First-principles data

formula & symmetry & system & functional & remark & result \\
\hline
CuTi$_{2}$P$_{3}$ & P-4m2 & - & PET-OMAD-S (machine-learned potential) & - & highest zone-centre vibration of the computed cell 385.2 cm⁻¹ \\
Ta$_{2}$O$_{5}$ & Pmmn & +3% biaxial strain in the (001) plane & r2SCAN meta-GGA & - & highest zone-centre vibration of the computed cell 890.7 cm⁻¹; energy relative to the unstrained cell 39.46 meV/atom; mean in-plane stress, positive in tension 14.71 GPa \\
FeIr$_{3}$ & P6$_{3}$/mmc & - & PET-OMat-S (machine-learned potential) & not the ground state & highest zone-centre vibration of the computed cell 214.3 cm⁻¹ \\
NaLi$_{2}$N$_{9}$ & C2/m & - & DFT (PBEsol) & - & highest zone-centre vibration of the computed cell 2191 cm⁻¹; energy of mixing from LiN3 and NaN3 in the C2/m structure 8.239 meV/atom \\
PdTe$_{5}$ & P-1 & - & PET-OMat-S (machine-learned potential) & - & highest zone-centre vibration of the computed cell 160.6 cm⁻¹ \\
UGa$_{3}$ & P4/mmm & - & MACE-MPA-0 (machine-learned potential) & not the ground state & highest zone-centre vibration of the computed cell 172.4 cm⁻¹ \\
ordered RbAu$_{3}$Si$_{0.5}$Ge$_{0.5}$ & R3m & - & SG4 & - & highest zone-centre vibration of the computed cell 320.1 cm⁻¹ \\
Rb$_{2}$InBiBr$_{6}$ & R3 & - & CAM-B3LYP & - & highest zone-centre vibration of the computed cell 153.7 cm⁻¹ \\
PbSn$_{3}$TeSe$_{3}$ & Amm2 & - & r2SCAN meta-GGA & doubtful: the cells may differ in a second way, such as a distortion that only some of them made, so their differences needn't come from the stated change & highest zone-centre vibration of the computed cell 155.5 cm⁻¹; energy of mixing from PbSn3Te4 and PbSn3Se4 in the Cmmm structure 6.101 meV/atom \\
RbKCu2O2 & Amm2 & - & HSE12s & - & highest zone-centre vibration of the computed cell 630.4 cm⁻¹; energy of mixing from KCuO and RbCuO in the Cmcm structure 5.708 meV/atom \\
KAgO$_{2}$ & C2/c & - & DFT (PBEsol) & - & highest zone-centre vibration of the computed cell 590.2 cm⁻¹ \\
CuBrCl & P2/m & - & r2SCAN+D3(BJ) & doubtful & highest zone-centre vibration of the computed cell 303.2 cm⁻¹ \\